Computed values

HfSc2Mg2 (I4/mmm); PET-MAD-S 1.6 (machine-learned potential) (remark: without LO-TO splitting); maximum zone-center phonon frequency (no LO-TO splitting): 246 cm^-1
InLa2N (Cmcm), (151)-oriented surface; DFT-PBEsol; surface energy per unit area: 0.91 J/m2
hafnium(IV) nitride (Hf3N4) (C2/m), Si dopant on a N site (Si(N)), 4i site, fractional coordinates 0.15, 0, 0.34, growth regime where this defect forms most readily; r2SCAN with HSE06 band edges (remark: further charges may be stable); E_form at the VBM (q = +3): -1.26 eV; E_form at the VBM (q = +2): 0.53 eV; E_form at the VBM (q = +1): 2.32 eV; E_form at the VBM (q = 0): 4.20 eV
SnZnCaSr (F-43m); DFT-r2SCAN; elastic stiffness constant C11: 68.4 GPa; elastic stiffness constant C12: 18.4 GPa; elastic stiffness constant C44: 28.9 GPa
rhombohedral YOF(0001)/fcc Ni(111) stack; r2SCAN+rVV10 (remark: this method missed its lab check); out-of-plane static dielectric constant of the film: 11.3
amorphous Nb60Ti19Hf13Zr8 oxide; r2SCAN+rVV10 (remark: a learned potential made the glass); electronic dielectric constant: 4.86; zero-frequency dielectric constant: 24.8
Ta3Fe5B2 (P4/mbm); DFT-r2SCAN; plasma energy: 2.54 eV; root-mean-square Fermi velocity: 3.04 ×10⁵ m/s; figure of merit ρ0λ: 26.1 ×10⁻¹⁶ Ω m²; smallest principal plasma frequency: 1.28 eV; maximum plasma energy ħω_p: 4.02 eV; product of bulk resistivity and mean free path (ρ0λ) along the optimal axis: 11.7 ×10⁻¹⁶ Ω m²
Al2In4AsSb5 (P3m1), -1% (0001) biaxial strain; DFT-PBEsol; strain energy: 2.006 meV/atom; average in-plane normal stress (+ tensile, − compressive): -1.028 GPa
Nb6WFe (I4/mmm); DFT-r2SCAN; 4d-projected electron count per Nb site in the occupied bands: 4.3; EF-referenced center of mass of the occupied Nb 4d partial DOS: -1.89 eV; 5d-projected electron count per W site in the occupied bands: 5.0; EF-referenced center of mass of the occupied W 5d partial DOS: -2.05 eV; 3d-projected electron count per Fe site in the occupied bands: 6.7; EF-referenced center of mass of the occupied Fe 3d partial DOS: -2.12 eV
silver metasilicate (Ag2SiO3) (P2_12_12_1), (001)-oriented surface, Ag-terminated, with O beneath; DFT-r2SCAN; perpendicular relaxation of the outermost silver atoms away from the slab's central plane: 0.57 Å
AlLiAs2O7 (C2), at T = 300 K; DFT-r2SCAN; third-order force as a percentage of the second-order force for classical thermal displacements: 14; percentage contribution of four-phonon processes to the scattering of heat-carrying phonons: 14; coherences' conductivity κC as a percentage of total lattice thermal conductivity: 10
Au3Ni (I4/mmm); DFT-r2SCAN; plasma energy: 4.82 eV; root-mean-square Fermi velocity: 4.90 ×10⁵ m/s; figure of merit ρ0λ: 11.3 ×10⁻¹⁶ Ω m²; smallest principal plasma frequency: 4.58 eV; maximum plasma energy ħω_p: 4.94 eV; product of bulk resistivity and mean free path (ρ0λ) along the optimal axis: 11.1 ×10⁻¹⁶ Ω m²
AlGa2ScSb4 (C2/m); DFT (LDA); density of electronic states g(E) within roughly 0.2 eV on either side of the Fermi level: 0.517 states/eV per atom
ZrAu8 (I4/mmm); DFT-r2SCAN; hyperbolic spectral bandwidth Δ(ħω): 0.00 eV; average interband ε₂ between 800 and 2500 nm: 48
LaTlNa2Br6 (R3); r2SCAN+rVV10; mean atomic volume: 33.5 A^3/atom
Ag4Y3Si4 (Immm); DFT-r2SCAN; electronic density of states at the Fermi level N(EF): 0.37 per eV per atom
Fe2Y2Si2B (C2/m); DFT-r2SCAN; mean atomic volume: 16.0 A^3/atom
PZT 80/20 (Pb5Zr4TiO15) (Cm); DFT-r2SCAN (remark: signs depend on the cell's orientation); piezoelectric strain tensor component d11: 27.7 pC/N; piezoelectric strain tensor component d12: 7.2 pC/N; piezoelectric strain tensor component d13: -22.3 pC/N; piezoelectric strain tensor component d15: 10.7 pC/N; piezoelectric strain tensor component d24: -41.7 pC/N; piezoelectric strain tensor component d26: 121 pC/N
ZnCu2FeSr4Ge4 (P3m1); DFT-r2SCAN; maximum local magnetic moment: 2.97 Bohr magnetons; saturation magnetization: 0.00 T; magnitude of the spin polarization at the Fermi level: 0.00 %; energy by which FM order is favored over the best competing order: -105.4 meV per magnetic atom
I-42d AgGaS2(110) on I-42d ZnSiAs2(110), fit 2; r2SCAN+rVV10; work of separation: 0.84 J/m2; min. cross-interface atomic distance: 2.13 Å; dipole-induced energy shift at the interface: 0.27 eV
cubic HfO2(110)/bcc Mo(110) stack; r2SCAN+rVV10 (remark: it rests on a soft mode; an idealized interface; this method failed its lab check); inverse interface capacitance 1/Ci (ions relaxed): -1.3 m²/F; relaxed-ion interfacial contribution to the equivalent oxide thickness: -0.5 Å
CsC2NS2O4F6 (C2/c); G0W0 with spin-orbit coupling; calculated bandgap energy: 10.09 eV
BeHg2Te3 (Cmc2_1), Te-on-Hg antisite (Te(Hg)), at the defect's most favorable μ limit; r2SCAN+rVV10 with HSE06 band edges (remark: further charges may be stable); energy of defect formation with the Fermi level at the gap centre: 1.33 eV
zircon-type CrEuO4, (100)-oriented surface, 3.6 Å slab; DFT-PBEsol; max. atomic spin moment ms: 6.489 Bohr magnetons
P63/mmc Na3P(0001) on R-3m TlBiS2(0001); r2SCAN+rVV10; work of separation: 0.76 J/m2; smallest cross-interface atomic separation: 2.68 Å; dipole-induced potential shift at the interface: -1.22 eV
PmCmV2O8 (I-4m2); DFT-r2SCAN; valence-band effective DOS at 300 K: 6.8e+20 cm⁻³; ΔE to next VB (same spin): 0.00 eV; energy separation between the spin-up and spin-down valence-band maxima: 0.77 eV
monolayer SnSe on Ru(10-11); r2SCAN+rVV10 (remark: the sheet didn't stay whole); unrelaxed work of adhesion: 3.434 J/m2; interfacial separation d_int: 2.057 Å; WF of the contact: 5.052 eV; ΔE_vac on adding the sheet: -0.510 eV
NpCuFrSe3 (Cmcm); r2SCAN+rVV10; calculated minimum direct band gap: 1.01 eV; calculated Eg (with SOC): 0.81 eV
FeNa2H2F8 (C2/m); r2SCAN+U; saturation magnetization: 0.33 T
Sr6SeTe5 (C2/m), I dopant on a Te site (I(Te)) (site 1 of 3), 1 out of 15; WC (remark: doubtful: it includes the strain energy of another functional's geometry); energy of substitution: 0.32 eV
GaAlO2Cl2 (Pmm2); optB88-vdW; lowest ω_opt(Γ) (< 0 if imaginary): 109.7 cm^-1
InLiNaBr3 (P2_1/m); r2SCAN+rVV10; mean atomic volume: 29.0 A^3/atom